{"compound": "Zr-Pt compound ZrPt₈", "space_group": "I4/mmm, no. 139", "system": "at the lattice parameters of WPt₈", "method": "HSE06", "calculated bandgap energy [eV]": 0.00}
{"compound": "Ba-Cu-In compound BaCu₃In", "space_group": "I4mm, no. 107", "method": "LDA", "calculated bandgap energy [eV]": 0.00}
{"compound": "zirconium silicide Zr₂Si", "space_group": "I4/mcm, no. 140", "system": "-2.4% strain applied along the [110] axis", "method": "vdW-DF-C09", "calculated bandgap energy [eV]": 0.00, "experiment": "unstrained Zr2Si (tetragonal, I4/mcm): band gap 0 eV (metallic, no gap)"}
{"compound": "Mg(IO3)2", "space_group": "P21", "method": "HSE06", "calculated bandgap energy [eV]": 5.13}
{"compound": "Mg2ScO2(PO4)", "space_group": "C2/c", "method": "HSE06", "calculated bandgap energy [eV]": 6.50}
{"compound": "ZnAgAsO₄", "space_group": "I4̄, no. 82", "system": "(001) plane strained biaxially by +0.75%", "method": "HISS", "calculated bandgap energy [eV]": 3.74}
{"compound": "Li-Cu-Zn compound LiCuZn₂", "space_group": "Immm, no. 71", "method": "HSE06", "calculated bandgap energy [eV]": 0.00}
{"compound": "rocksalt LiCl", "method": "HSE06+D3", "calculated bandgap energy [eV]": 8.20, "experiment": "band gap 9.5 eV (rock-salt, approximate)"}
{"compound": "molybdenum oxide Mo₂O₃", "space_group": "R3̄c, no. 167", "method": "HSE06", "calculated bandgap energy [eV]": 0.00}
{"compound": "Ta3Pd2", "space_group": "I4/mmm", "system": "+1.5% biaxial strain in the (100) plane", "method": "WC", "calculated bandgap energy [eV]": 0.00}
{"compound": "lanthanum zirconium silicide LaZrSi", "space_group": "P4/nmm, no. 129", "system": "(100) surface plane, t_film = 6.4 Å", "method": "PBEsol", "calculated bandgap energy [eV]": 0.00}
{"compound": "ordered Mg₀.₂₅Hg₀.₇₅S₀.₅Se₀.₅", "space_group": "R3m, no. 160", "system": "(0001) plane strained biaxially by +2%", "method": "WC", "calculated bandgap energy [eV]": 0.00}
{"compound": "Hf2Zr2Al3", "space_group": "P6/mmm", "system": "+1% biaxial strain in the (0001) plane", "method": "N12-SX", "calculated bandgap energy [eV]": 0.00}
{"compound": "calcium silver germanide CaAg₆Ge₂", "space_group": "P4/mmm, no. 123", "method": "HSE06", "calculated bandgap energy [eV]": 0.00}
{"compound": "Ho3ScO6", "space_group": "R-3", "method": "HSE06", "remark": "4f levels left out", "calculated bandgap energy [eV]": 6.09}
{"compound": "Y3Mg3Zn2Ga", "space_group": "P-62m", "method": "r2SCAN", "calculated bandgap energy [eV]": 0.00}
{"compound": "calcium silver uranium selenide Ca₂Ag₂USe₆", "space_group": "C2/m, no. 12", "method": "r²SCAN+rVV10", "calculated bandgap energy [eV]": 0.32}
{"compound": "Na2CuSbS4", "space_group": "I-42m", "method": "HSEsol", "calculated bandgap energy [eV]": 1.89}
{"compound": "potassium mercury oxide K₂HgO₂", "space_group": "I4/mmm, no. 139", "method": "HSE06", "calculated bandgap energy [eV]": 3.42}
{"compound": "rubidium potassium zinc antimonide RbK₃ZnSb₂", "space_group": "P6₃/mmc, no. 194", "method": "HSE06", "calculated bandgap energy [eV]": 1.59}
{"compound": "Sr3MgCoO6", "space_group": "C2/c", "method": "r²SCAN+U", "calculated bandgap energy [eV]": 1.93}
{"compound": "ordered ZnSe₀.₂₅S₀.₅Te₀.₂₅", "space_group": "I4̄, no. 82", "method": "HSE06", "calculated bandgap energy [eV]": 2.56}
{"compound": "Al2C", "space_group": "P63/mmc", "method": "PBEsol+D3(BJ)", "calculated bandgap energy [eV]": 0.00}
{"compound": "ordered AlAs₀.₂₅Sb₀.₇₅", "space_group": "I4̄2m, no. 121", "method": "HSE06", "calculated bandgap energy [eV]": 1.68}